Computed values

SrSiN2 (P21/c) was studied in MPB, on r2SCAN with the gap of HSE06, where its smallest distance between the centers of two waveguides for 532 nm light equals 857 nm.